trigonal NpTl<sub>2</sub>Br<sub>6</sub> [P-31m]; r2SCAN+rVV10; per-atom electron population of the occupied Tl(6s) states: 2.0; occupied Tl 6s band center relative to the valence band maximum: -3.75 eV; per-atom electron population of the occupied Tl(6p) states: 0.8; per-atom electron population of the occupied Np(6d) states: 2.2; per-atom electron population of the occupied Np(5f) states: 3.9; occupied Np 5f band center relative to the valence band maximum: -1.11 eV
monoclinic Al<sub>2</sub>Co<sub>2</sub>La<sub>2</sub>C [C2/m]; DFT (r2SCAN); per-atom electron population of the occupied La(5d) states: 2.2; La 5d-band center vs. E<sub>F</sub> (occupied states): -2.37 eV; per-atom electron population of the occupied La(4f) states: 0.2; La 4f-band center vs. E<sub>F</sub> (occupied states): -1.90 eV; per-atom electron population of the occupied Co(3d) states: 7.8; Co 3d-band center vs. E<sub>F</sub> (occupied states): -2.23 eV
tetragonal Al<sub>2</sub>Ir<sub>2</sub>CoFeV<sub>2</sub> [P-4m2]; DFT (r2SCAN); per-atom electron population of the occupied V(3d) states: 3.8; V 3d-band center vs. E<sub>F</sub> (occupied states): -2.77 eV; per-atom electron population of the occupied Fe(3d) states: 6.8; Fe 3d-band center vs. E<sub>F</sub> (occupied states): -2.41 eV; per-atom electron population of the occupied Co(3d) states: 7.8; Co 3d-band center vs. E<sub>F</sub> (occupied states): -2.56 eV
gold bismuth telluride AuBi2Te [R-3m, #166]; r2SCAN+rVV10; per-atom electron population of the occupied Au(5d) states: 9.6; Au 5d-band center vs. E<sub>F</sub> (occupied states): -4.97 eV; per-atom electron population of the occupied Bi(6s) states: 1.9; Bi 6s-band center vs. E<sub>F</sub> (occupied states): -11.03 eV; per-atom electron population of the occupied Bi(6p) states: 3.1; Bi 6p-band center vs. E<sub>F</sub> (occupied states): -3.27 eV
tetragonal MnRa<sub>3</sub>O<sub>5</sub> [I4/mcm]; r2SCAN+U; per-atom electron population of the occupied Mn(3d) states: 4.9; occupied Mn 3d band center relative to the valence band maximum: -4.23 eV; per-atom electron population of the occupied O(2p) states: 5.2; occupied O 2p band center relative to the valence band maximum: -2.80 eV
tetragonal AuZr<sub>2</sub>ScN [P4/mmm]; DFT (r2SCAN); per-atom electron population of the occupied N(2p) states: 4.1; N 2p-band center vs. E<sub>F</sub> (occupied states): -4.95 eV
beta-pentalithium aluminate; DFT (r2SCAN); per-atom electron population of the occupied Al(3p) states: 0.8; occupied Al 3p band center relative to the valence band maximum: -2.29 eV; per-atom electron population of the occupied O(2p) states: 5.4; occupied O 2p band center relative to the valence band maximum: -1.19 eV
La2YZrO [P4/mmm]; r2SCAN+rVV10; per-atom electron population of the occupied La(5d) states: 2.3; La 5d-band center vs. E<sub>F</sub> (occupied states): -1.30 eV; per-atom electron population of the occupied La(4f) states: 0.1; La 4f-band center vs. E<sub>F</sub> (occupied states): -1.50 eV; per-atom electron population of the occupied Y(4d) states: 1.7; Y 4d-band center vs. E<sub>F</sub> (occupied states): -1.72 eV
hexagonal In<sub>6</sub>RhGe<sub>2</sub> [P-62m]; DFT (r2SCAN); per-atom electron population of the occupied Ge(4s) states: 1.4; Ge 4s-band center vs. E<sub>F</sub> (occupied states): -8.06 eV; per-atom electron population of the occupied Ge(4p) states: 2.8; Ge 4p-band center vs. E<sub>F</sub> (occupied states): -3.06 eV
orthorhombic CoMoB<sub>3</sub> [Cmcm]; DFT (r2SCAN); per-atom electron population of the occupied Mo(4d) states: 5.1; Mo 4d-band center vs. E<sub>F</sub> (occupied states): -4.74 eV; per-atom electron population of the occupied Co(3d) states: 7.8; Co 3d-band center vs. E<sub>F</sub> (occupied states): -2.54 eV; per-atom electron population of the occupied B(2p) states: 2.5; B 2p-band center vs. E<sub>F</sub> (occupied states): -6.47 eV
tetragonal AmCrSrO<sub>4</sub> [I4mm]; r2SCAN+U; per-atom electron population of the occupied Cr(3d) states: 4.1; occupied Cr 3d band center relative to the valence band maximum: -2.82 eV; per-atom electron population of the occupied Am(6d) states: 1.2; occupied Am 6d band center relative to the valence band maximum: -3.79 eV; per-atom electron population of the occupied Am(5f) states: 6.2; occupied Am 5f band center relative to the valence band maximum: -0.80 eV
orthorhombic TlO<sub>2</sub>H [Pmn2<sub>1</sub>]; DFT (r2SCAN); per-atom electron population of the occupied Tl(6s) states: 0.8; occupied Tl 6s band center relative to the valence band maximum: -5.09 eV; per-atom electron population of the occupied Tl(6p) states: 0.7; occupied Tl 6p band center relative to the valence band maximum: -2.78 eV; per-atom electron population of the occupied O(2p) states: 4.9; occupied O 2p band center relative to the valence band maximum: -2.35 eV
orthorhombic WCe<sub>3</sub>N<sub>6</sub> [Cmc2<sub>1</sub>]; DFT (r2SCAN); per-atom electron population of the occupied Ce(5d) states: 1.7; occupied Ce 5d band center relative to the valence band maximum: -2.46 eV; per-atom electron population of the occupied Ce(4f) states: 0.9; occupied Ce 4f band center relative to the valence band maximum: -0.91 eV; per-atom electron population of the occupied W(5d) states: 3.5; occupied W 5d band center relative to the valence band maximum: -3.50 eV
C3H3F3NNaO3S [Pnma]; r2SCAN+rVV10; per-atom electron population of the occupied H(1s) states: 0.6; occupied H 1s band center relative to the valence band maximum: -4.46 eV; per-atom electron population of the occupied S(3p) states: 1.4; occupied S 3p band center relative to the valence band maximum: -5.71 eV; per-atom electron population of the occupied F(2p) states: 5.1; occupied F 2p band center relative to the valence band maximum: -5.49 eV
monoclinic ordered Sr<sub>3</sub>In<sub>1.5</sub>Al<sub>0.5</sub> [P2<sub>1</sub>/m]; DFT (r2SCAN); per-atom electron population of the occupied In(5s) states: 1.6; In 5s-band center vs. E<sub>F</sub> (occupied states): -5.13 eV; per-atom electron population of the occupied In(5p) states: 3.0; In 5p-band center vs. E<sub>F</sub> (occupied states): -1.17 eV; per-atom electron population of the occupied Al(3p) states: 3.2; Al 3p-band center vs. E<sub>F</sub> (occupied states): -0.93 eV
monoclinic C<sub>6</sub>H<sub>14</sub>AgClN<sub>2</sub>O<sub>4</sub> [P2<sub>1</sub>/m]; r2SCAN+rVV10; per-atom electron population of the occupied N(2p) states: 4.1; occupied N 2p band center relative to the valence band maximum: -5.30 eV; per-atom electron population of the occupied H(1s) states: 0.6; occupied H 1s band center relative to the valence band maximum: -5.11 eV; per-atom electron population of the occupied Cl(3p) states: 1.4; occupied Cl 3p band center relative to the valence band maximum: -8.33 eV
monoclinic Zn<sub>2</sub>Y<sub>6</sub>S [P2<sub>1</sub>/c]; DFT (r2SCAN); per-atom electron population of the occupied Y(4d) states: 2.2; Y 4d-band center vs. E<sub>F</sub> (occupied states): -1.42 eV; per-atom electron population of the occupied Zn(3d) states: 9.9; Zn 3d-band center vs. E<sub>F</sub> (occupied states): -7.18 eV; per-atom electron population of the occupied S(3p) states: 4.6; S 3p-band center vs. E<sub>F</sub> (occupied states): -5.14 eV
tetragonal Sn<sub>4</sub>AgRh [I4/mcm]; DFT (r2SCAN); per-atom electron population of the occupied Sn(5p) states: 2.5; Sn 5p-band center vs. E<sub>F</sub> (occupied states): -3.72 eV
rhombohedral PbBaNa<sub>2</sub>Br<sub>6</sub> [R3]; r2SCAN+rVV10; per-atom electron population of the occupied Ba(5p) states: 6.0; occupied Ba 5p band center relative to the valence band maximum: -11.50 eV; per-atom electron population of the occupied Pb(6s) states: 2.0; occupied Pb 6s band center relative to the valence band maximum: -6.20 eV; per-atom electron population of the occupied Pb(6p) states: 1.3; per-atom electron population of the occupied Br(4p) states: 5.6
tetragonal Mo<sub>5</sub>V<sub>4</sub>Ti [P4/mmm]; DFT (r2SCAN); per-atom electron population of the occupied Ti(3d) states: 2.8; Ti 3d-band center vs. E<sub>F</sub> (occupied states): -1.45 eV; per-atom electron population of the occupied V(3d) states: 3.9; V 3d-band center vs. E<sub>F</sub> (occupied states): -1.59 eV; per-atom electron population of the occupied Mo(4d) states: 5.4; Mo 4d-band center vs. E<sub>F</sub> (occupied states): -2.05 eV
trigonal Nb<sub>10</sub>Ge<sub>6</sub>N [P-31m]; DFT (r2SCAN); per-atom electron population of the occupied N(2p) states: 4.0; N 2p-band center vs. E<sub>F</sub> (occupied states): -6.06 eV
monoclinic Ga<sub>3</sub>Zn<sub>8</sub>Ba<sub>3</sub> [C2/m]; DFT (r2SCAN); per-atom electron population of the occupied Ga(4p) states: 3.1; Ga 4p-band center vs. E<sub>F</sub> (occupied states): -2.20 eV
rhombohedral Ga<sub>3</sub>Bi<sub>5</sub>Cl<sub>12</sub> [R-3c]; r2SCAN+rVV10; per-atom electron population of the occupied Ga(4p) states: 1.5; per-atom electron population of the occupied Cl(3p) states: 5.4; occupied Cl 3p band center relative to the valence band maximum: -2.43 eV
triclinic C<sub>12</sub>H<sub>15</sub>ClN<sub>4</sub>O<sub>7</sub> [P-1]; r2SCAN+rVV10; per-atom electron population of the occupied C(2p) states: 2.4; occupied C 2p band center relative to the valence band maximum: -5.69 eV; per-atom electron population of the occupied H(1s) states: 0.5; occupied H 1s band center relative to the valence band maximum: -6.63 eV; per-atom electron population of the occupied O(2p) states: 4.8; occupied O 2p band center relative to the valence band maximum: -3.57 eV